Simulation summary

r2SCAN predicts that Na2ZrF6 [P-31m] has a static k value of 5.8.
G0W0 with the Bethe-Salpeter equation (from r²SCAN) predicts that LiF·2H₂O [I-42d] has an energy of the lowest-lying direct excitonic state at the G₀W₀+BSE level of 9.25 eV and a calculated exciton binding energy included in the optical gap of 1.88 eV.
r2SCAN predicts that Zr5Ge3C [P63/mcm] has a ρ of 7.11 g/cm3, a formation energy with respect to competing phases of -13 meV atom⁻¹, a cohesive energy (E_coh) of 6.26 eV atom⁻¹ and a Fermi-level density of states of 0.58 per eV per atom.
r2SCAN gives Mo2 Pb1 S4 [R-3m] a formation enthalpy of -0.77 eV atom⁻¹.
r²SCAN+U+rVV10 gives Ag1 Br4 Mn1 [P2₁/c] a largest atom-resolved magnetic moment of 4.53 Bohr magnetons, a saturation magnetic polarisation Js of 0.00 T and a ferromagnetic stabilization energy relative to the lowest competing magnetic order of -4 meV per magnetic atom.
r²SCAN, from the optical spectrum predicts that Ca1 Mg1 Pb2 [P4/mmm] has a free-carrier plasma frequency ωp of 7.02 eV.
LDA predicts that Zn2STe [R3m] (-1% uniaxial strain along [0001]) has a calculated min. direct gap of 0.343 eV.
SCAN predicts that Bi1 La4 Sb3 [Pm-3m] has a calculated Eg of 0.00 eV.